formula & space group & method & result \\
\hline
Ba1 Cu1 Se3 Y1 & Cmcm, #63 & HSE06 & unit-cell volume (24 atoms) 623.4 Å³ \\
Hg2 Na3 & P4_2/mnm, #136 & PBE & unit cell volume 569.2 Å³; number of formula units Z 4 \\